Ge5Sn (space group R32); DFT-PBE; unit-cell volume (hexagonal axes): 374.1 Å³; number of formula units Z: 3
V2ZnC (space group P63/mmc); DFT-r2SCAN; unit-cell volume (8 atoms): 94.32 Å³
AgTeSe₄ (space group P2/c); PET-OMAD-S (machine-learned potential) (remark: doubtful: it relaxed to a cell whose proportions differ from the given one's by over 8%); unit-cell volume: 317.4 Å³; number of formula units Z: 2
CoPd₂Al₃ (space group P4/mmm); PET-OMat-S (machine-learned potential); unit-cell volume: 81.59 Å³; number of formula units Z: 1; volume per atom: 13.60 Å³
K₃MgZn₂P₃O₁₂ (space group C2); SevenNet-l3i5 (machine-learned potential); unit-cell volume (42 atoms): 697.5 Å³
sodium tetrachloroindate (NaInCl₄) (space group R-3m); rev-vdW-DF2; unit-cell volume (hexagonal axes): 439.3 Å³; number of atoms in the cell: 18
PbAt₂ (space group R-3m); r2SCAN+rVV10; unit-cell volume (hexagonal axes, Z = 6): 807.5 Å³; volume per atom: 44.86 Å³
LaScSe₃ (space group Pnma); r2SCANh; unit-cell volume (Z = 4): 517.8 Å³
Zr₃CoNi₂Al₃ (space group P-62m); DFT-r2SCAN; unit-cell volume: 141.9 Å³; number of atoms in the cell: 9
HfZrNO (space group R3m); MACE-MPA-0 (machine-learned potential); unit-cell volume (hexagonal axes): 148.1 Å³; number of formula units Z: 3
Cs₃RbSe₂ (space group P-4m2); PBEsol+D3(BJ); unit-cell volume: 261.7 Å³; number of formula units Z: 1; volume per atom: 43.62 Å³
Zn₂Ga (space group I4/mmm); r2SCAN+rVV10; unit-cell volume: 94.20 Å³; number of formula units Z: 2; volume per atom: 15.70 Å³
c-hafnium(IV) nitride; MS1; unit-cell volume (28 atoms): 297.4 Å³; volume per atom: 10.62 Å³
Ba₃CaO₄ (space group Cmmm); r2SCAN+D3(BJ); unit-cell volume: 307.2 Å³; number of formula units Z: 2; volume per atom: 19.20 Å³
MgSc₂Pb₂ (space group P4/mbm); DFT-PBEsol; unit-cell volume: 239.1 Å³; number of formula units Z: 2; volume per atom: 23.91 Å³
Hf₂Zr₃B₁₀ (space group P6/mmm); DFT-r2SCAN; unit-cell volume: 151.8 Å³; number of formula units Z: 1